LaCu2Ga5 (Immm) was studied in r2SCAN, where its London penetration depth without defects in r2SCAN, with any correction for spin-orbit coupling equals 50 nm, its coherence length without defects in r2SCAN, with any correction for spin-orbit coupling equals 1669 nm, its product of λ and the phonons' mean square energy in r2SCAN, with any correction for spin-orbit coupling equals 83 meV² and its logarithmic mean energy of the phonons that couple in r2SCAN, with any correction for spin-orbit coupling equals 11.6 meV.